When ScHfIr2 (P4/mmm) is calculated with PET-MAD-S 1.6 (machine-learned potential), the cell volume V (4 atoms) is 68.77 Å³ and the volume per atom is 17.19 Å³.
We ran MACE-MPA-0+D3(BJ) (machine-learned potential) on GeTi2O6 (C2) and found that its cell volume V is 298.5 Å³, its number of formula units Z is 2 and its volume per atom is 16.58 Å³.